First-principles data

crystal & space group & theory & result \\
\hline
Pt2Sc2O7 & Fd-3m & B3LYP & total spin moment 0.00 μB per formula unit \\
LiCu3 & I4/mmm & r²SCAN & magnetic moment 0.00 μB/formula unit \\
Li2BeGeO4 & Pc & GGA-PBE & total spin moment 0.00 μB/formula unit \\
half-Heusler LiCaAs & F-43m & r²SCAN+rVV10 & total spin moment per formula unit 0.00 μB \\